Within r²SCAN+rVV10, Li2ZnSi (P63/mmc) is found to have a crystallographic density D_x of 2.88 g/cm3, a signed distance to the hull of all other phases (positive above) of -39 meV atom⁻¹, an E_coh per atom of 2.74 eV/atom and a density of states at the Fermi level of 0.09 per eV per atom. YNi2Zn (Fm-3m) was studied in r²SCAN, where its crystallographic density D_x equals 7.41 g/cm3, its signed distance to the hull of all other phases (positive above) equals 190 meV atom⁻¹, its E_coh per atom equals 3.95 eV/atom and its density of states at the Fermi level equals 0.69 per eV per atom. Within r²SCAN, Fe2RhPt (I4/mmm) is found to have a crystallographic density D_x of 12.57 g/cm3, a signed distance to the hull of all other phases (positive above) of 13 meV atom⁻¹, an E_coh per atom of 5.39 eV/atom and a density of states at the Fermi level of 0.53 per eV per atom. Within r²SCAN+rVV10, Hf2B3Cl (P-3m1) is found to have a crystallographic density D_x of 9.52 g/cm3, a signed distance to the hull of all other phases (positive above) of 44 meV atom⁻¹, an E_coh per atom of 6.88 eV/atom and a density of states at the Fermi level of 0.11 per eV per atom.